When PdAu5 (Cmmm) is calculated with PBEsol+DMFT, the maximum long-time d-shell magnetic moment in the paramagnetic phase is 0.015 μ_B, the largest unscreened (instantaneous) d-shell local moment is 0.615 μ_B and the quasiparticle mass enhancement factor m*/mb is 1.007.

We ran PBEsol+DMFT on InFeF6 (P-1) (-1.5% uniaxial strain along [11-20], other dimensions held) and found that its maximum long-time d-shell magnetic moment in the paramagnetic phase is 4.804 μ_B and its largest unscreened (instantaneous) d-shell local moment is 4.822 μ_B.